Computed values

Ru (at 9 GPa) was studied in WC, where its density of states within about 0.2 eV of the Fermi level equals 0.738 states/eV per atom and its mean Fermi velocity equals 7.241 10⁵ m/s. Within PBE, HfSi₂ (Fddd, No. 70) is found to have a density of states within about 0.2 eV of the Fermi level of 0.305 states/eV per atom.